DFT results

crystal; space group; functional; remark; result
KNaSi2; No. 142; r2SCAN; -; "unit cell volume 1716 Å³; number of atoms in the cell 64; volume per atom 26.81 Å³"
Ba2ZnSeO6; No. 225; HSE06; -; "unit cell volume 504.1 Å³; number of formula units Z 4"
titanium monocarbide; No. 191; GFN1-xTB (tight binding); -; "unit cell volume 62.09 Å³; number of formula units Z 3; volume per atom 10.35 Å³"
CsCl-type LuCu; -; r2SCAN; -; "unit cell volume 38.00 Å³; number of formula units Z 1; volume per atom 19.00 Å³"
La2HfN2S2; No. 139; MACE-MPA-0 (machine-learned potential); -; "unit cell volume 263.0 Å³; number of formula units Z 2"
Li2Pb3CeSe6; C2/m; r2SCAN+rVV10; -; "unit cell volume 623.8 Å³; number of atoms in the cell 24; volume per atom 25.99 Å³"
K2AgVS4; No. 70; PBE; -; "unit cell volume 1752 Å³; number of atoms in the cell 64"
HfMnGe; No. 189; SevenNet-0 (machine-learned potential); -; unit cell volume (9 atoms) 144.5 Å³
brookite (titania); -; LDA; -; unit cell volume (Z = 8) 248.8 Å³
NaBaHfBiO6; No. 216; PBE; -; "unit cell volume 587.3 Å³; number of formula units Z 4; volume per atom 14.68 Å³"
cubic argentous oxide; No. 224; optB88-vdW; -; "unit cell volume 111.5 Å³; number of formula units Z 2"
Gd2SnBr2; P-3m1; r2SCAN+rVV10; -; "unit cell volume (Z = 1) 158.6 Å³; volume per atom 31.72 Å³"
Pd2NiGa; No. 123; SCAN; -; "unit cell volume 53.46 Å³; number of formula units Z 1; volume per atom 13.37 Å³"
In2Ga3N3Sb2; No. 160; r2SCAN; -; unit cell volume (hexagonal axes, Z = 3) 562.3 Å³
BiIn2GaS6; No. 11; r2SCAN; -; "unit cell volume (20 atoms) 477.6 Å³; volume per atom 23.88 Å³"
TiSb12O20; No. 197; r2SCAN; -; unit cell volume (66 atoms) 997.3 Å³
In2GaP3; I-4m2; PBEsol; -; "unit cell volume 282.5 Å³; number of atoms in the cell 12; volume per atom 23.54 Å³"
elemental selenium; No. 12; MACE-MPA-0 (machine-learned potential); doubtful: it relaxed to a cell whose proportions differ from the given one's by over 8%; "unit cell volume (6 atoms) 140.8 Å³; volume per atom 23.47 Å³"
YTa3N6; No. 62; LDA; -; "unit cell volume 940.8 Å³; number of formula units Z 8"
In2NBi; No. 129; HSE06; -; unit cell volume (8 atoms) 173.2 Å³
Cu7O6; No. 10; r2SCAN; -; "unit cell volume (Z = 1) 142.2 Å³; volume per atom 10.94 Å³"
Ti2NbN3; No. 139; LDA; -; "unit cell volume 116.1 Å³; number of atoms in the cell 12"
Ca3Ag3As2P; No. 189; LDA; -; "unit cell volume (Z = 1) 175.8 Å³; volume per atom 19.53 Å³"
zirconium digermanide; No. 63; r2SCAN; -; "unit cell volume 218.9 Å³; number of formula units Z 4"